Computed values

r²SCAN run on LiNi2H3 [Immm, #71] finished: mass per unit volume = 5.50 g/cm3, E_compound − E_competing phases = 64 meV per atom, cohesive energy of the solid = 3.16 eV atom⁻¹, Fermi-level density of states = 0.20 per eV per atom
r²SCAN run on Be4WN4 [P63/mmc, #194] finished: mass per unit volume = 6.41 g/cm3, E_compound − E_competing phases = 189 meV per atom, cohesive energy of the solid = 5.60 eV atom⁻¹, Fermi-level density of states = 0.05 per eV per atom
r²SCAN run on CoO2H [Pnnm] finished: mass per unit volume = 5.64 g/cm3, cohesive energy of the solid = 4.42 eV atom⁻¹ [lab value: CoO2H (NaHF2 type, R-3m): density 4.92 g/cm³ (X-ray density, X-ray powder diffraction)]
r²SCAN+rVV10 run on Li6Co3I14 [P-1, #2] finished: mass per unit volume = 4.90 g/cm3, cohesive energy of the solid = 2.72 eV atom⁻¹
r²SCAN run on Nb2RuIrGe2 [Pmc21] finished: mass per unit volume = 11.13 g/cm3, cohesive energy of the solid = 6.20 eV atom⁻¹, Fermi-level density of states = 0.72 per eV per atom
optB86b-vdW run on TlGaF6 [R-3, #148] finished: mass per unit volume = 6.06 g/cm3, E_compound − E_competing phases = 10 meV per atom
r²SCAN run on Sc3Ru2Si3 [P63/mcm, #193] finished: mass per unit volume = 5.45 g/cm3, E_compound − E_competing phases = 248 meV per atom, cohesive energy of the solid = 5.53 eV atom⁻¹, Fermi-level density of states = 0.53 per eV per atom
GGA-PBEsol run on Ti2MoAl5 [P4/mmm, #123] finished: mass per unit volume = 4.425 g/cm3, average nearest-neighbor distance ⟨dNN⟩ = 2.737 angstrom, cell length a = 3.871 angstrom, length of lattice vector c = 8.178 angstrom, average nearest-neighbor distance at the 12-coordinate Mo site = 2.776 angstrom
r²SCAN+U run on Lu2NiMnO6 [P21/c] finished: mass per unit volume = 8.83 g/cm3, E_compound − E_competing phases = -13 meV per atom
r²SCAN+rVV10 run on D019 La3Al finished: mass per unit volume = 6.07 g/cm3, E_compound − E_competing phases = -31 meV per atom, cohesive energy of the solid = 4.37 eV atom⁻¹, Fermi-level density of states = 1.12 per eV per atom [lab value: density 5.971 g/cm³ (hexagonal, X-ray density)]
vdW-DF-cx run on BaMgSnS4 [I-4] finished: mass per unit volume = 3.58 g/cm3
r²SCAN run on ScMgB [P-3m1] finished: mass per unit volume = 2.66 g/cm3, E_compound − E_competing phases = 21 meV per atom, cohesive energy of the solid = 4.42 eV atom⁻¹, Fermi-level density of states = 0.66 per eV per atom